[DFT (PBEsol)] NaCdO2 (R-3m): conventional cell volume (hexagonal axes, Z = 3) = 153.1 Å³
[rev-vdW-DF2] CrSi (P2_13): unit cell volume (Z = 4) = 96.00 Å³, volume per atom = 12.00 Å³